Simulation summary

formula & symmetry & method & remark & total magnetic moment [μB per formula unit] \\
\hline
Cs6AuBiF & #216 & DFT-r2SCAN & - & 0.97 \\
Ni3GaAl3 & Ia-3d & DFT-r2SCAN & - & 0.00 \\
SrTbF5 & #15 & DFT-r2SCAN & 4f moments left out & 0.00 \\
RhSb16Si16Te47 & #1 & r²SCAN+rVV10 & - & 0.00 \\
Sc5Ga2Ge2 & #64 & DFT-r2SCAN & - & 0.00 \\
Sc2V2AsP3O16 & #8 & DFT-r2SCAN & another spin order may be lower & 4.00 \\
Mn2Ta2O7 & #12 & DFT-HSE06 & not the ground state & 10.00 \\
CsRb3Ir2Cl2Br10 & #25 & DFT-r2SCAN & another spin order may be lower & 2.00 \\